La3Rh2Ir7 (R-3m) was studied in DFT (r2SCAN), where its average Bader volume of La equals 19.0 Å^3, its average Bader volume of Rh equals 15.5 Å^3 and its average Bader volume of Ir equals 18.9 Å^3. Within DFT (r2SCAN), MgSiAsP (Cc) is found to have a temperature coefficient of the band gap at 300 K of -0.25 meV/K, a band gap ZPR of -61 meV, a vibrational correction to the energy gap at 300 K including zero-point motion of -102 meV, a band gap shift ΔE_g at 300 K relative to 0 K of -41 meV and a directionally averaged high-frequency permittivity of 8.20. PbNb2O6 (lead niobate) (P-3) was studied in G₀W₀@r2SCAN (with r2SCAN's spin-orbit coupling added), where its calculated direct bandgap E_g,dir (G0W0 with SOC) equals 4.18 eV and its calculated ΔE_g (direct minus fundamental, SOC-corrected G0W0) equals 0.19 eV. Sr3Al2Ge2 (Immm) was studied in DFT (r2SCAN), where its smallest principal value of the phonon-limited resistivity tensor at 300 K equals 38.37 uOhm cm, its ρ_max/ρ_min over crystal directions equals 16.78, its phonon contribution to the resistivity at 77 K (Ziman formula, r2SCAN meta-GGA) equals 10.09 uOhm cm, its phonon-limited temperature coefficient of resistivity α (r2SCAN, 300 K) equals 0.363 % per K, its r2SCAN Drude scattering time τ at 300 K equals 14.1 fs and its plasma energy ħω_p (r2SCAN) equals 2.33 eV. Al3PtTa2 (R-3m) was studied in EAM (force field) (remark: doubtful: it relaxed to a cell whose proportions differ from the given one's by over 8%), where its wavenumber of the lowest-lying optical phonon at the Brillouin zone centre (negative if imaginary) equals -46.93 1/cm. Electrons in ordered Mg0.25Cd0.25Zn0.5O (I-42m) was studied in r2SCAN + SOC, where its S at carrier concentration 1e+18 cm⁻³ and T = 900 K equals -453 μV/K, its S at carrier concentration 1e+19 cm⁻³ and T = 900 K equals -260 μV/K and its S at carrier concentration 1e+20 cm⁻³ and T = 900 K equals -102 μV/K. Zr2Si (I4/mcm) (-0.8% biaxial strain in the (001) plane) was studied in PET-OMat-S (machine-learned potential), where its wavenumber of the lowest-lying optical phonon at the Brillouin zone centre (negative if imaginary) equals 135.1 1/cm. Ba3CoC3N3 (P63/m) was studied in hybrid DFT (HSE06), where its calculated direct band gap equals 1.75 eV and its calculated energy gap including spin-orbit interaction equals 1.18 eV. BiSr8Sb5 (I-4) was studied in r2SCAN+rVV10, where its E_form equals -1.21 eV atom⁻¹. Na2PdCl6 (P21/c) was studied in DFT (r2SCAN), where its electron effective mass equals 2.70 m0. SnTe2S6 (C2/m) was studied in r2SCAN + SOC (remark: The undoped crystal's own electrons and holes change the coefficient by 10 μV/K or more up to 10¹⁸ per cm³ at 600 K and up to 10¹⁹ at 900 K, and the second set's often at heavier doping and lower temperature too. Those values hang on the gap, and on giving electrons and holes the same relaxation time. r2SCAN usually makes a gap too narrow. HSE06 gives these bands a gap of 1.13 eV), where its undoped thermopower at 600 K with ∇T along the direction of best electrical conduction equals -452 μV/K, its undoped thermopower at 900 K with ∇T along the direction of best electrical conduction equals -279 μV/K, its S (undoped, second-best conducting axis, 600 K) equals -233 μV/K, its S (undoped, second-best conducting axis, 900 K) equals -96 μV/K, its undoped Seebeck coefficient along the third-best conducting direction at 600 K equals -42 μV/K and its undoped Seebeck coefficient along the third-best conducting direction at 900 K equals 54 μV/K. ScB3N4 (Amm2) (Ima2-type ordering) was studied in HSE06+BSE, where its E_b^exc of the direct-exciton ground state equals 0.421 eV, its lowest dipole-allowed exciton energy equals 1.426 eV and its optical absorption threshold at 10 per micron equals 1.335 eV.